First-principles data

With HSE06 with spin–orbit coupling, we obtain for holes in hexagonal BaTiO₃ a Seebeck coefficient at 600 K and a carrier concentration of 1e+18 cm⁻³ of 737 uV/K, a Seebeck coefficient at 600 K and a carrier concentration of 1e+19 cm⁻³ of 539 uV/K, a Seebeck coefficient at 600 K and a carrier concentration of 1e+20 cm⁻³ of 344 uV/K and a Seebeck coefficient at 600 K and a carrier concentration of 1e+21 cm⁻³ of 174 uV/K.

With r2SCAN, we obtain for HfW₃Fe₈ [P3m1] an average QTAIM atomic volume of Hf of 12.8 Å³, an average QTAIM atomic volume of W of 17.2 Å³ and an average QTAIM atomic volume of Fe of 11.9 Å³.